First-principles data

We ran r2SCAN+rVV10 on Ta3SiBi2 [P1] and found that its unit cell volume (78 atoms) is 1803 Å³.